r2SCAN+rVV10 gives SrMoO$_{4}$ (001) with a PtSn (10$\bar{1}$0) overlayer a shortest distance across the interface of 2.29 angstrom and an interface dipole potential of 0.78 eV.
r2SCAN+rVV10 predicts that Te (10$\bar{1}$0) with a hexagonal NbN (10$\bar{1}$2) overlayer has a shortest distance across the interface of 2.72 angstrom and an interface dipole potential of -0.36 eV.
r2SCAN+rVV10 predicts that CaCd$_{2}$Sb$_{2}$ (10$\bar{1}$1) with a NbTe$_{2}$ (10$\bar{1}$) overlayer has a shortest distance across the interface of 2.91 angstrom and an interface dipole potential of 0.87 eV.
r2SCAN+rVV10 predicts that P-3m1 Ag2F(10-10) on Fm-3m Rb2S(110) has a shortest distance across the interface of 2.37 angstrom and an interface dipole potential of 2.03 eV.